Calculated properties

- Al2GeS (I-42d, no. 122), temperature: 300, grain: 20: Boltzmann equation in r²SCAN+rVV10 isotropic average of the lattice thermal conductivity tensor at 300 K (Boltzmann transport, r2SCAN meta-GGA) 17.63 W/m-K, lattice thermal conductivity along the least conductive direction at 300 K (BTE, r2SCAN) 17.45 W/m-K, κL anisotropy (max/min) at 300 K from the r²SCAN phonon BTE 1.03, average phonon broadening relative to mode frequency at 300 K from the BTE with the r2SCAN functional 0.70 %, off-diagonal share of the lattice thermal conductivity at 300 K from r2SCAN Boltzmann transport 1.15 %, direction-averaged κL (r2SCAN, phonon BTE, 300 K, grain size 20 nm) 3.73 W/m-K
- ScNi2Si2 (I4/mmm), temperature: 300: r²SCAN proportion of heat-carrying phonon scattering due to four-phonon interactions in an r2SCAN BTE calculation at 300 K 6.0 %, κ-weighted median phonon MFP (r2SCAN, BTE, 300 K) 62.4 nm
- Ba2SrInO (P4/mmm, no. 123), neutral barium vacancy, 40-atom cell, from the pure elements: r²SCAN defect formation enthalpy ΔHf 1.55 eV
- double perovskite Mn2CrSbO6, at 300 K: r²SCAN+U median mean free path of heat carriers 47 nm, median group velocity vg of the heat carriers 3.5 km/s, median relaxation time of heat-carrying phonons 12 ps
- NaBaCdSb (F-43m, no. 216): PET-OMat-S+D3(BJ) (machine-learned potential) bulk elastic modulus 26 GPa
- La2Hf2O5Se2 (I4/mmm, no. 139), at 600 K: r²SCAN median group velocity vg of the heat carriers in the direction of maximum thermal conductivity 2.0 km/s, median lifetime of the phonons responsible for heat conduction along the easiest heat-flow direction 6.5 ps
- Ba3GeO5 (I4/mcm): r²SCAN energy above the convex hull 0.0 meV/atom, cohesive energy of the solid 5.42 eV atom⁻¹, density ρ 6.02 g/cm³; vs observed: Ba3GeO5 (tetragonal): density 5.79 g/cm³
- WC-type zirconium monotelluride, at 300 K: r²SCAN (remark: metallic, and in good metals electrons carry most of the heat; the lattice part leaves out scattering by electrons, so may be too high) κph 25 W/m-K, lattice contribution to thermal conductivity in the isotopically pure limit 28 W/m-K, lattice contribution to the thermal conductivity with 100 nm grains 14 W/m-K, lattice thermal diffusivity (D_lat) 15 mm²/s, constant-volume heat capacity 1.63 MJ/(m³ K), anharmonic phonon line width in % of frequency (heat-capacity-weighted average) 0.33
- CuPtTaO6 (P4_2nm, no. 102): r²SCAN energy above the convex hull 50 meV/atom, cohesive energy of the solid 5.38 eV atom⁻¹, density ρ 9.13 g/cm³, heat of formation with spin-orbit effects included -1.545 eV atom⁻¹
- gallium telluride (R-3m, no. 166), n-type carriers: r²SCAN with spin–orbit coupling (remark: The undoped crystal's own electrons and holes change the coefficient by 10 μV/K or more up to 10¹⁸ per cm³ at 600 K and up to 10¹⁹ at 900 K, and the second set's often at heavier doping and lower temperature too. Those values hang on the gap, and on giving electrons and holes the same relaxation time. r2SCAN usually makes a gap too narrow. HSE06 gives these bands a gap of 0.69 eV) absolute Seebeck coefficient S(T = 600 K) at doping level N = 1e+18 cm⁻³ -293 μV/K, absolute Seebeck coefficient S(T = 600 K) at doping level N = 1e+19 cm⁻³ -312 μV/K, absolute Seebeck coefficient S(T = 600 K) at doping level N = 1e+20 cm⁻³ -138 μV/K
- La2CdPtO6 (P2_1/c, no. 14): r²SCAN mean atomic volume 13.7 Å³/atom
- Zr6ReBi2 (P-62m, no. 189): r²SCAN density ρ 9.32 g/cm³, E_compound − E_competing phases 5 meV/atom, cohesive energy of the solid 5.50 eV atom⁻¹, electronic DOS g(EF) 0.77 per eV per atom
- V5CuB6 (Amm2, no. 38): r²SCAN resistivity scaling figure of merit ρ0 × λ 13.7 10⁻¹⁶ Ω m², best-axis ρλ product 9.0 10⁻¹⁶ Ω m², product of bulk resistivity and mean free path along the least favourable axis 34.1 10⁻¹⁶ Ω m², charge-current spin polarization Pj (majority spin positive) 0.00 %
- CaYPd2In4 (Amm2, no. 38): r²SCAN unscreened plasma frequency 4.22 eV, r.m.s. Fermi speed 6.02 ×10⁵ m/s, ρλ 17.6 ×10⁻¹⁶ Ω m², lowest Drude plasma frequency 3.96 eV, maximum Drude plasma frequency 4.55 eV, product of resistivity and electron mean free path along the most favourable axis 15.4 ×10⁻¹⁶ Ω m²
- V3Co2 (P4/mmm, no. 123): r²SCAN near-Fermi-level density of states (DOS, window half-width ≈ 0.2 eV) 0.718 states/eV per atom, spin polarization near the Fermi level 48.93 %, maximum spin magnetic moment on a single atom 1.467 μB
- Sr2(CN2)Cl2 (C2/m, no. 12), silicon substitutional on nitrogen: r²SCAN with HSE06 band edges (remark: further charges may be stable) zero-phonon line for electron capture in charge state 0 2.05 eV, Franck-Condon shift dFC for capture of an electron by a center of charge 0 0.73 eV, mean energy of the phonons coupled to electron capture by a center of charge 0 71 meV, classical barrier for electron capture by multiphonon emission at a center of charge 0 0.59 eV, peak photon energy emitted if electron capture by the 0 charge state is radiative 1.32 eV, free-to-bound emission linewidth at 300 K (electron capture in charge state 0) 0.57 eV
- (310)-oriented ZnZr8N4 surface (I4/m, no. 87): r²SCAN surface formation energy 1.75 J m⁻²
- BaZn2(SeO3)2Cl2 (R-3m, no. 166): r²SCAN Ba 5p PDOS per atom integrated over occupied states 6.0, DOS-weighted average of E − E_VBM over occupied Ba 5p states -11.13 eV, Zn 3d PDOS per atom integrated over occupied states 9.9, DOS-weighted average of E − E_VBM over occupied Zn 3d states -4.57 eV, Se 4p PDOS per atom integrated over occupied states 2.1, DOS-weighted average of E − E_VBM over occupied Se 4p states -4.85 eV
- NaAg3SiSe4 (P-43m, no. 215), on the lattice of NaAg3TiSe4: r²SCAN computed Eg^dir 0.767 eV
- SnNb3O6 (P63/mcm): r²SCAN average QTAIM atomic volume of Sn 24.2 Å^3, average QTAIM atomic volume of Nb 11.0 Å^3, average QTAIM atomic volume of O 13.8 Å^3
- PdPt5Ga2 (Pbam): r²SCAN density of states at the Fermi energy including spin-orbit interaction 0.65 per eV per atom
- Sr2Ir3PtAs4 (P-4m2, no. 115): r²SCAN mean atomic volume 19.1 Å³/atom
- Sr2MnTaO6 (C2/m, no. 12): r²SCAN+U mh* normal to the bc plane 0.35 m₀, mh* along c 2.2 m₀, hole effective mass along [010] 2.2 m₀
- SnHgS2 (P-3m1): HSE computed energy gap 0.48 eV
- Ca3VN3 (Cmcm), (001) surface, ending in Ca3VN3 over Ca3VN3, from the bulk band edges: r²SCAN E_vac − E_VBM 3.37 eV
- Ag2GeTe3 (Cmc2_1, no. 36): r²SCAN E_form -0.09 eV atom⁻¹
- NbSiO4 (I4_1/amd, no. 141): r²SCAN mean atomic volume 10.7 Å³/atom
- GaBAs2 (I-42d, no. 122): r²SCAN bulk elastic modulus 100 GPa
- AgNi2Ga (P4/mmm, no. 123): optB88-vdW (remark: doubtful) Fermi velocity averaged over the Fermi surface 3.559 10⁵ m/s
- Al3Ga3S6TeSe2 (Cm, no. 8), +2% biaxial strain in the (001) plane: BLYP+D3(BJ) (remark: doubtful) electron effective mass 0.29 m₀
- Ca2PdSn8 (P4/mmm): r²SCAN G-modulus 19.8 GPa, E 53.1 GPa, Poisson's ratio 0.34, density ρ 6.68 g/cm³, inverse volume compressibility 55.0 GPa, universal anisotropy index A^U 0.08
- Ag2NiF4 (Pbam): r²SCAN mean atomic volume 12.8 Å³/atom